Computed values

crystal; space group; method; remark; result
amorphous silicon strontium oxynitride (Sr/(Si+Sr) = 0.05, N/(N+O) = 0.48); -; r²SCAN+rVV10; "a learned potential made the glass; this method failed its lab check; its conductivities tend to be low"; "Allen-Feldman thermal conductivity at 100 K 0.410 W/(m·K); Allen-Feldman thermal conductivity at 150 K 0.637 W/(m·K); Allen-Feldman thermal conductivity at 200 K 0.810 W/(m·K); Allen-Feldman thermal conductivity at 250 K 0.941 W/(m·K); Allen-Feldman thermal conductivity at 400 K 1.18 W/(m·K); Allen-Feldman thermal conductivity at 500 K 1.26 W/(m·K)"
cubic BAs; F-43m; HSE06+D3; -; formation energy -0.14 eV per atom